DFT results

When a tetragonal Bi2OS2(001)/hexagonal SrP(10-10) stack is calculated with r²SCAN+rVV10, the work of separation (WoS) is 0.856 J m⁻², the closest atomic contact across the interface is 2.94 Å and the interface dipole potential is 1.40 eV.
We ran r²SCAN+U on Cu(BrO3)2 in P21 and found that its E_f is -0.06 eV per atom.
When ordered HgBr1.5I0.5 in Cm (at p = 2 GPa) is calculated with rVV10 (remark: without LO-TO splitting), the top zone-centre optical mode is 186 cm^-1.
When YbNi2Si2 in I4/mmm is calculated with N12, the lowest ω_opt(Γ) (< 0 if imaginary) is 145.1 cm^-1.
When Na2CoGeO4 in Pmn21 (T/K = 600) is calculated with r²SCAN+U, the phonon thermal conductivity is 4.6 W/m-K, the κ_lat without phonon-isotope scattering is 4.6 W/m-K, the lattice thermal conductivity of a polycrystal with 100 nm grains is 3.7 W/m-K, the lattice thermal diffusivity is 1.6 mm²/s, the volumetric specific heat at constant volume is 2.90 MJ/(m³ K) and the anharmonic phonon line width in % of frequency (heat-capacity-weighted average) is 4.0.
We ran HSE06 hybrid DFT on Pd4InSb3 in Imm2 and found that its calculated band-gap energy is 0.00 eV.
When La2W2N5 in P4/mmm is calculated with r2SCAN meta-GGA, the orbital-resolved DOS at E_F for La 5d (eV⁻¹ per La atom) is 0.090, the orbital-resolved DOS at E_F for La 4f (eV⁻¹ per La atom) is 0.062, the orbital-resolved DOS at E_F for W 5d (eV⁻¹ per W atom) is 0.50 and the orbital-resolved DOS at E_F for N 2p (eV⁻¹ per N atom) is 0.084.
We ran r²SCAN+rVV10 on C5H12Cl2N4OZn in P-1 and found that its density of states effective mass for electrons is 6.6 m0, its electron effective density of states (Nc) at room temperature is 4.2e+20 per cm³, its gap to the next-higher conduction band is 0.06 eV, its valence-band hole effective mass is 9.5 m0, its m_dh* is 8.2 m0 and its valence-band effective DOS at room temperature is 5.9e+20 per cm³.